Q: What does r2SCAN with independent particles and r2SCANh's gap, at long wavelengths give for InKO2 in #166 (gap: own, wavelength: 589, thickness: 500)?
A: The independent-particle refractive index in the long-wavelength limit is 1.87 and the zero-frequency birefringence at the independent-particle level is 0.073.